Simulation summary

At the r2SCAN level, cubic InAuHf in No. 216 shows an electron Frohlich coupling of 0.126, an electron polaron binding of 2.5 meV, an electron polaron mass of 0.38 m_e, a hole Frohlich coupling of 0.226, a hole polaron binding of 4.5 meV and a mean longitudinal polar phonon of 20 meV. According to r2SCAN, trigonal Ga3InN4 in No. 156 has an electron Frohlich coupling of 0.349, an electron polaron binding of 29 meV, an electron polaron mass of 0.15 m_e, a hole Frohlich coupling of 1.12, a hole polaron binding of 95 meV and a hole polaron mass of 2.2 m_e. At the r2SCAN+rVV10 and r2SCAN level, triclinic SeS2 (selenium disulfide) in No. 1 shows an electron Frohlich coupling of 0.215, an electron polaron binding of 3.6 meV, an electron polaron mass of 0.70 m_e and a mean longitudinal polar phonon of 17 meV. At the r2SCAN+rVV10 and r2SCAN level, Ca(NH3)(H5BN)2 in P21/c shows an electron Frohlich coupling of 4.72, an electron polaron binding of 206 meV, an electron polaron mass of 5.4 m_e, a hole Frohlich coupling of 6.35 and a mean longitudinal polar phonon of 41 meV. According to r2SCAN, cubic boron arsenide has an electron Frohlich coupling of 0.004, an electron polaron binding of 0.38 meV, an electron polaron mass of 0.29 m_e, a hole Frohlich coupling of 0.004, a hole polaron binding of 0.39 meV and a hole polaron mass of 0.31 m_e. At the r2SCAN+rVV10 and r2SCAN level, orthorhombic CdHoCsTe3 in No. 63 shows an electron Frohlich coupling of 1.78, an electron polaron binding of 29 meV, an electron polaron mass of 0.74 m_e, a hole Frohlich coupling of 1.67, a hole polaron binding of 27 meV and a hole polaron mass of 0.61 m_e. According to r2SCAN, tetragonal ZnNdSbO in No. 129 has an electron Frohlich coupling of 0.603, an electron polaron binding of 19 meV, an electron polaron mass of 0.21 m_e and a mean longitudinal polar phonon of 31 meV. At the r2SCAN level, Ho3CuSnS7 in P63 shows an electron Frohlich coupling of 1.36, an electron polaron binding of 44 meV, an electron polaron mass of 0.87 m_e, a hole Frohlich coupling of 1.60, a hole polaron binding of 52 meV and a hole polaron mass of 1.3 m_e. At the r2SCAN level, tetragonal NaAuF4 (sodium tetrafluoroaurate) in No. 140 shows an electron Frohlich coupling of 7.03 and a mean longitudinal polar phonon of 37 meV. According to r2SCAN, tetragonal Ag2Sr5O8 in No. 139 has an electron Frohlich coupling of 2.25, an electron polaron binding of 105 meV, an electron polaron mass of 1.0 m_e, a hole Frohlich coupling of 4.01 and a hole polaron binding of 192 meV. According to r2SCAN, cubic WSnCu6S8 in No. 216 has an electron Frohlich coupling of 0.160, an electron polaron binding of 5.3 meV, an electron polaron mass of 0.22 m_e, a hole Frohlich coupling of 0.374, a hole polaron binding of 12 meV and a mean longitudinal polar phonon of 33 meV. According to r2SCAN, LaYO2Se in P21/m has an electron Frohlich coupling of 2.61, an electron polaron binding of 112 meV, an electron polaron mass of 1.6 m_e, a hole Frohlich coupling of 2.70, a hole polaron binding of 118 meV and a hole polaron mass of 1.9 m_e. According to r2SCAN, HoMoO4F in P21/c has an electron Frohlich coupling of 6.32, a hole Frohlich coupling of 5.47 and a mean longitudinal polar phonon of 54 meV. At the r2SCAN level, SnGe2O6 in C2/c shows an electron Frohlich coupling of 1.59, an electron polaron binding of 104 meV, an electron polaron mass of 0.47 m_e, a hole Frohlich coupling of 5.18, a hole polaron binding of 357 meV and a mean longitudinal polar phonon of 64 meV. According to r2SCAN, xenotime-type lutetium arsenate has an electron Frohlich coupling of 1.90, an electron polaron binding of 118 meV, an electron polaron mass of 0.62 m_e and a mean longitudinal polar phonon of 60 meV. At the r2SCAN level, rhombohedral Nb3LaSr3O12 in No. 146 shows an electron Frohlich coupling of 4.38, an electron polaron binding of 292 meV, a hole Frohlich coupling of 5.69 and a mean longitudinal polar phonon of 63 meV. According to r2SCAN, WO3 in Cmcm has an electron Frohlich coupling of 1.74, an electron polaron binding of 139 meV, a hole Frohlich coupling of 3.56, a hole polaron binding of 293 meV and a mean longitudinal polar phonon of 79 meV. At the r2SCAN+rVV10 and r2SCAN level, hexagonal zinc indium sulfide in No. 164 shows an electron Frohlich coupling of 0.671, an electron polaron binding of 22 meV and an electron polaron mass of 0.25 m_e. At the r2SCAN+rVV10 and r2SCAN level, rock-salt potassium chloride in No. 225 shows an electron Frohlich coupling of 3.24, an electron polaron binding of 92 meV, an electron polaron mass of 0.88 m_e, a hole Frohlich coupling of 7.88 and a mean longitudinal polar phonon of 27 meV. At the r2SCAN level, rhombohedral IrScSr3O6 in No. 167 shows an electron Frohlich coupling of 3.85, an electron polaron binding of 209 meV, a hole Frohlich coupling of 3.42, a hole polaron binding of 187 meV, a hole polaron mass of 4.1 m_e and a mean longitudinal polar phonon of 53 meV. According to r2SCAN, monoclinic Sr3Li4Si2N6 in No. 12 has an electron Frohlich coupling of 3.08, an electron polaron binding of 153 meV, a hole Frohlich coupling of 3.24, a hole polaron binding of 156 meV, a hole polaron mass of 2.2 m_e and a mean longitudinal polar phonon of 47 meV. At the r2SCAN level, fluornatrocoulsellite (AlMg3CaNa3F14) shows an electron Frohlich coupling of 4.88, an electron polaron binding of 263 meV, an electron polaron mass of 2.1 m_e, a hole Frohlich coupling of 25.9 and a mean longitudinal polar phonon of 50 meV. At the r2SCAN level, cubic perovskite strontium metasilicate shows an electron Frohlich coupling of 1.57, an electron polaron binding of 151 meV, an electron polaron mass of 0.46 m_e, a hole Frohlich coupling of 3.14, a hole polaron binding of 309 meV and a hole polaron mass of 3.1 m_e. According to r2SCAN, orthorhombic CaAl2S4 (calcium thioaluminate) in No. 70 has an electron Frohlich coupling of 1.91, an electron polaron binding of 77 meV, an electron polaron mass of 1.1 m_e, a hole Frohlich coupling of 2.23, a hole polaron binding of 91 meV and a hole polaron mass of 1.6 m_e.